r²SCAN gives AsPd2SnSr (space group #129) an interband ε_2 at 3 eV of 6.7 and an interband ε_2 at 5 eV of 7.5.

r²SCAN gives Y2Rh5InGe2 (space group P4/mbm) an interband ε_2 at 0.5 eV of 55, an interband ε_2 at 0.75 eV of 41, an interband ε_2 at 1 eV of 34, an interband ε_2 at 1.25 eV of 25, an interband ε_2 at 1.5 eV of 24 and an interband ε_2 at 2 eV of 18.

r²SCAN gives RhRuSc6 (space group #139) an interband ε_2 at 3 eV of 12 and an interband ε_2 at 5 eV of 7.9.

r²SCAN predicts that Mg4Zn3Ga (space group R-3m) has an interband ε_2 at 0.5 eV of 98, an interband ε_2 at 0.75 eV of 108, an interband ε_2 at 1 eV of 50, an interband ε_2 at 1.25 eV of 23, an interband ε_2 at 1.5 eV of 14 and an interband ε_2 at 2 eV of 6.4.

r²SCAN predicts that Ge3InIr4La2 (space group #115) has an interband ε_2 at 0.5 eV of 31, an interband ε_2 at 0.75 eV of 43, an interband ε_2 at 1 eV of 29, an interband ε_2 at 1.25 eV of 26, an interband ε_2 at 1.5 eV of 21 and an interband ε_2 at 2 eV of 17.

r²SCAN gives LaNi4Ge2 (space group I4/mcm) an interband ε_2 at 3 eV of 14 and an interband ε_2 at 5 eV of 8.6.

r²SCAN predicts that Cu2Ni (space group #63) has an interband ε_2 at 0.5 eV of 63, an interband ε_2 at 0.75 eV of 49, an interband ε_2 at 1 eV of 43, an interband ε_2 at 1.25 eV of 36, an interband ε_2 at 1.5 eV of 27 and an interband ε_2 at 2 eV of 20.

r²SCAN predicts that CuAu3 (space group I4/mmm) has an interband ε_2 at 0.5 eV of 106, an interband ε_2 at 0.75 eV of 29, an interband ε_2 at 1 eV of 9.5, an interband ε_2 at 1.25 eV of 4.3, an interband ε_2 at 1.5 eV of 2.2 and an interband ε_2 at 2 eV of 5.9.

r²SCAN predicts that Ca2Cu4Ge3Mg (space group #115) has an interband ε_2 at 0.5 eV of 69, an interband ε_2 at 0.75 eV of 33, an interband ε_2 at 1 eV of 21, an interband ε_2 at 1.25 eV of 20, an interband ε_2 at 1.5 eV of 14 and an interband ε_2 at 2 eV of 8.9.

r²SCAN gives La2Ni4InSn3 (space group P-4m2) an interband ε_2 at 0.5 eV of 61, an interband ε_2 at 0.75 eV of 26, an interband ε_2 at 1 eV of 21, an interband ε_2 at 1.25 eV of 16, an interband ε_2 at 1.5 eV of 15 and an interband ε_2 at 2 eV of 12.

r²SCAN gives HfRu2Y (space group #123) an interband ε_2 at 3 eV of 12 and an interband ε_2 at 5 eV of 12.

r²SCAN gives CaPdCu4 (space group F-43m) an interband ε_2 at 3 eV of 10 and an interband ε_2 at 5 eV of 5.4.

r²SCAN gives SrPt5Ge2 (space group Immm) an interband ε_2 at 3 eV of 10 and an interband ε_2 at 5 eV of 5.8.

r²SCAN gives Ca3Ga4Ru4 (space group #217) an interband ε_2 at 0.5 eV of 87, an interband ε_2 at 0.75 eV of 60, an interband ε_2 at 1 eV of 48, an interband ε_2 at 1.25 eV of 41, an interband ε_2 at 1.5 eV of 30 and an interband ε_2 at 2 eV of 12.

r²SCAN gives CoNiPt (space group Imm2) an interband ε_2 at 0.5 eV of 74, an interband ε_2 at 0.75 eV of 74, an interband ε_2 at 1 eV of 50, an interband ε_2 at 1.25 eV of 42, an interband ε_2 at 1.5 eV of 36 and an interband ε_2 at 2 eV of 26.

r²SCAN predicts that ordered RhIn0.75Al0.25 (space group #123) has an interband ε_2 at 3 eV of 11 and an interband ε_2 at 5 eV of 6.3.

r²SCAN predicts that AuBiNb (space group #139) has an interband ε_2 at 0.5 eV of 43, an interband ε_2 at 0.75 eV of 30, an interband ε_2 at 1 eV of 27, an interband ε_2 at 1.25 eV of 21, an interband ε_2 at 1.5 eV of 19 and an interband ε_2 at 2 eV of 17.

r²SCAN predicts that Zr4Sn (space group Imma) has an interband ε_2 at 0.5 eV of 100, an interband ε_2 at 0.75 eV of 60, an interband ε_2 at 1 eV of 45, an interband ε_2 at 1.25 eV of 36, an interband ε_2 at 1.5 eV of 27 and an interband ε_2 at 2 eV of 22.

r²SCAN gives Mg4Ir2SnSi (space group P-6m2) an interband ε_2 at 0.5 eV of 9.4, an interband ε_2 at 0.75 eV of 10, an interband ε_2 at 1 eV of 12, an interband ε_2 at 1.25 eV of 17, an interband ε_2 at 1.5 eV of 12 and an interband ε_2 at 2 eV of 14.

r²SCAN gives Al9LaNi2 (space group #191) an interband ε_2 at 3 eV of 16 and an interband ε_2 at 5 eV of 6.1.

r²SCAN gives La2Pd3PtSb4 (space group #115) an interband ε_2 at 3 eV of 10 and an interband ε_2 at 5 eV of 7.9.

r²SCAN gives As2CaCrCu (space group #119) an interband ε_2 at 3 eV of 8.5 and an interband ε_2 at 5 eV of 6.7.

r²SCAN predicts that Al7Au3Tm (space group #167) has an interband ε_2 at 0.5 eV of 20, an interband ε_2 at 0.75 eV of 20, an interband ε_2 at 1 eV of 23, an interband ε_2 at 1.25 eV of 30, an interband ε_2 at 1.5 eV of 29 and an interband ε_2 at 2 eV of 33.

r²SCAN predicts that Ir3Ga2B (space group Pmm2) has an interband ε_2 at 3 eV of 12 and an interband ε_2 at 5 eV of 9.4.

r²SCAN predicts that S3Sc6Se2Te (space group #12) has an interband ε_2 at 0.5 eV of 63, an interband ε_2 at 0.75 eV of 22, an interband ε_2 at 1 eV of 11, an interband ε_2 at 1.25 eV of 9.7, an interband ε_2 at 1.5 eV of 13 and an interband ε_2 at 2 eV of 9.2.

r²SCAN gives MoVZn4 (space group #216) an interband ε_2 at 0.5 eV of 6.1, an interband ε_2 at 0.75 eV of 24, an interband ε_2 at 1 eV of 15, an interband ε_2 at 1.25 eV of 20, an interband ε_2 at 1.5 eV of 20 and an interband ε_2 at 2 eV of 28.

r²SCAN predicts that PdSeY2 (space group #63) has an interband ε_2 at 0.5 eV of 63, an interband ε_2 at 0.75 eV of 33, an interband ε_2 at 1 eV of 17, an interband ε_2 at 1.25 eV of 12, an interband ε_2 at 1.5 eV of 11 and an interband ε_2 at 2 eV of 9.4.

r²SCAN predicts that GaIn2Mg3 (space group #65) has an interband ε_2 at 0.5 eV of 19, an interband ε_2 at 0.75 eV of 13, an interband ε_2 at 1 eV of 26, an interband ε_2 at 1.25 eV of 27, an interband ε_2 at 1.5 eV of 13 and an interband ε_2 at 2 eV of 33.

r²SCAN gives LaSn5 (space group Immm) an interband ε_2 at 0.5 eV of 70, an interband ε_2 at 0.75 eV of 64, an interband ε_2 at 1 eV of 56, an interband ε_2 at 1.25 eV of 49, an interband ε_2 at 1.5 eV of 41 and an interband ε_2 at 2 eV of 24.

r²SCAN gives Al5La2Zn3 (space group #115) an interband ε_2 at 3 eV of 18 and an interband ε_2 at 5 eV of 6.9.

r²SCAN predicts that Nb2PdV (space group #123) has an interband ε_2 at 3 eV of 17 and an interband ε_2 at 5 eV of 12.

r²SCAN+rVV10 gives LaSbY (space group #139) an interband ε_2 at 0.5 eV of 54, an interband ε_2 at 0.75 eV of 26, an interband ε_2 at 1 eV of 24, an interband ε_2 at 1.25 eV of 17, an interband ε_2 at 1.5 eV of 13 and an interband ε_2 at 2 eV of 12.